Ba1 Mg2 O7 Ti2 (Imm2), (010) face, O termination above 2 Mg, from the bulk band edges
functional: HSE
surface electron affinity: 2.9 eV

Cd1 Se1 Te2 Zn2 (I-4m2), (100) face, 8.6 Å thick film
functional: GGA-PBEsol
surface electron affinity: 3.9 eV

Bi4 Pb1 Te7 (P-3m1), (0001) face, Te termination above Bi, Te and Pb, from the bulk band edges
functional: HSE
surface electron affinity: 4.4 eV

B2 C2 Mg1 (Pnnm), (011) face, C termination above B, from the bulk band edges
functional: HSE
surface electron affinity: 1.8 eV

beta-RbMnCl3·2H2O, (021) face, Cl0.5H (out of ClH) termination above half a plane of RbMnClH2O2, 0.5 Cl (out of ClH) and ClH, from the bulk band edges
functional: HSE
surface electron affinity: 1.5 eV

Na3Ca3InP4 (P63mc), (21-30) surface, ending in Na (out of NaCa) over Ca, Na (out of NaInP), P, P, NaCa, P, InP (out of NaInP), Ca (out of NaCa) and NaCa, from the bulk band edges
functional: r²SCAN
surface electron affinity: 1.3 eV

Hg3 Te5 Zn2 (R3m), (11-20) face, 4.5 Å thick film
functional: HSE
surface electron affinity: 3.3 eV

C4H10N2O10Zn (C2/c), (001) face, H termination above O and H, from the bulk band edges
functional: r2SCAN+rVV10
surface electron affinity: 3.2 eV

Ge1 Hg1 Se4 Sr1 (Ama2), (110) face, 2 Se termination above 2 Se and Hg, from the bulk band edges
functional: HSE
surface electron affinity: 3.9 eV

Hg1 Te4 Zn3 (Pmn2_1), (010) face, Zn2Te2 termination above Te, from the bulk band edges
functional: r2SCAN+rVV10
surface electron affinity: 4.1 eV

M'-LuTaO4 (P2/c), (10-1) face, O termination above LuTaO2, from the bulk band edges
functional: HSE
surface electron affinity: 2.5 eV

Br5 Cs2 Tl1 (Pnma), (100) face, Cs termination above 3 Br, from the bulk band edges
functional: r2SCAN+rVV10
surface electron affinity: 4.6 eV